According to PBEsol, harmonic, at constant volume, orthorhombic hafnium nickel silicide (HfNiSi) (Pnma) has an isochoric heat capacity at T = 298 K from harmonic lattice dynamics (DFT-PBEsol) of 66.6 J/(mol K). According to r²SCAN, Cu2ZnSiTe2Se2 (Fmm2) has a vibrational entropy S_vib at T = 50 K of 42.4 J/(mol K), a vibrational entropy S_vib at T = 100 K of 114.4 J/(mol K), a vibrational entropy S_vib at T = 200 K of 223.2 J/(mol K), a vibrational entropy S_vib at T = 298 K of 296.0 J/(mol K), a vibrational entropy S_vib at T = 600 K of 431.2 J/(mol K) and a vibrational entropy S_vib at T = 1000 K of 532.0 J/(mol K). According to r²SCAN, monoclinic barium nickel copper silicide (Ba2Ni4CuSi4) (C2/m) has a distance to the convex hull of 39 meV atom⁻¹, an energy of cohesion of 4.62 eV per atom, a Fermi-level density of states of 0.60 per eV per atom, a bare electronic specific heat coefficient γ of 15.6 mJ/(mol K²) and a mass density of 5.60 g/cm³. At the PBEsol+DMFT level, tetragonal intermetallic NbNi (P4/mmm) shows a linear specific heat coefficient γ of 5.624 mJ/(mol K²). At the PBEsol+DMFT level, SrCo2B2 (Fddd) shows a linear specific heat coefficient γ of 3.775 mJ/(mol K²). According to r²SCAN, rhombohedral francium osmium oxide (Fr3Os2O8) (R-3m) has a distance to the convex hull of 0.0 meV atom⁻¹, a Fermi-level density of states of 0.66 per eV per atom, a bare electronic specific heat coefficient γ of 20.2 mJ/(mol K²), a mass density of 6.64 g/cm³ and a spin-orbit-corrected formation energy per atom of -1.449 eV per atom. At the r²SCAN level, orthorhombic intermetallic YIrZn2 (Pnma) shows a distance to the convex hull of 36 meV atom⁻¹, an energy of cohesion of 4.13 eV per atom, a Fermi-level density of states of 0.48 per eV per atom, a bare electronic specific heat coefficient γ of 4.52 mJ/(mol K²), a mass density of 9.33 g/cm³ and a spin-orbit-corrected formation energy per atom of -0.575 eV per atom. At the PET-OMAD-S (machine-learned potential) level, zircon-type LuAsO4 shows an average linear CTE at 300 K of -0.568 10⁻⁶/K, a Gruneisen gamma at 300 K of -0.081, a heat capacity at constant pressure (300 K) of 114.84 J/(mol K) and a third-law entropy at 298.15 K of 133.26 J/(mol K). According to r2SCAN+rVV10, monoclinic strontium hafnium sulfide (Sr2Hf3S8) (C2/m) has a vibrational entropy S_vib at T = 50 K of 51 J/(mol K), a vibrational entropy S_vib at T = 100 K of 143 J/(mol K), a vibrational entropy S_vib at T = 200 K of 303 J/(mol K), a vibrational entropy S_vib at T = 298 K of 416 J/(mol K), a vibrational entropy S_vib at T = 600 K of 632 J/(mol K) and a vibrational entropy S_vib at T = 1000 K of 796 J/(mol K). At the r²SCAN level, Rh2InSn (P4/mmm) shows a distance to the convex hull of 83 meV atom⁻¹, an energy of cohesion of 4.55 eV per atom, a Fermi-level density of states of 0.44 per eV per atom, a bare electronic specific heat coefficient γ of 4.20 mJ/(mol K²), a mass density of 10.94 g/cm³ and a spin-orbit-corrected formation energy per atom of -0.415 eV per atom. At the r2SCAN, harmonic level, TeSO4 (Cc) shows a first phonon band gap edge ratio from r2SCAN (upper/lower, 1 when there is no gap) of 1.07, an E_ZPE (r2SCAN) of 72.4 meV atom⁻¹ and a S_vib(298 K, r2SCAN) of 132.6 J/(mol K). According to r²SCAN, tetragonal intermetallic Nb5Ir4Pt (P4/mmm) has a distance to the convex hull of 0.0 meV atom⁻¹, an energy of cohesion of 7.25 eV per atom, a Fermi-level density of states of 0.74 per eV per atom, a bare electronic specific heat coefficient γ of 17.5 mJ/(mol K²), a mass density of 14.91 g/cm³ and a spin-orbit-corrected formation energy per atom of -0.610 eV per atom. At the r2SCAN+DMFT at 600 K with a fixed double counting level, ErNiSi (Pnma) (remark: 4f levels left out) shows a magnetic-ion share of the DMFT DOS at the gap edge where that share is smaller (0 if gapless or if a wide band sets the gap) of 0.00 % and an electronic heat capacity coefficient by DMFT of 4.38 mJ/(mol K²). At the r2SCAN+U level, monoclinic calcium cobalt rhenium oxide (Ca2CoReO6) (P2_1/c) shows a vibrational entropy S_vib at T = 50 K of 10 J/(mol K), a vibrational entropy S_vib at T = 100 K of 46 J/(mol K), a vibrational entropy S_vib at T = 200 K of 131 J/(mol K), a vibrational entropy S_vib at T = 298 K of 203 J/(mol K), a vibrational entropy S_vib at T = 600 K of 356 J/(mol K) and a vibrational entropy S_vib at T = 1000 K of 478 J/(mol K). According to PBEsol+DMFT, tetragonal lithium cobalt germanide (LiCo2Ge) (I4/mmm) has a linear specific heat coefficient γ of 5.696 mJ/(mol K²). Experimentally, LiBr (Fm-3m) has a standard entropy of 74.3 J/(mol K) (298 K). According to r²SCAN, rock-salt LiBr (Fm-3m) has a vibrational entropy S_vib at T = 50 K of 9.4 J/(mol K), a vibrational entropy S_vib at T = 100 K of 27.6 J/(mol K), a vibrational entropy S_vib at T = 200 K of 55.4 J/(mol K), a vibrational entropy S_vib at T = 298 K of 73.8 J/(mol K), a vibrational entropy S_vib at T = 600 K of 107.8 J/(mol K) and a vibrational entropy S_vib at T = 1000 K of 133.0 J/(mol K).